Calculated properties

Q: What does r2SCAN+U give for LiNi₃O₆ in C2/m?
A: The volume of the unit cell is 199.2 Å³ and the number of formula units Z is 2.

Task: estimate the r2SCAN+D3(BJ) result for GePTe₃ in R3̄ (remark: doubtful: it relaxed to a cell whose proportions differ from the given one's by over 8%).
Answer: volume of the unit cell (hexagonal axes) 955.6 Å³ and number of atoms in the cell 30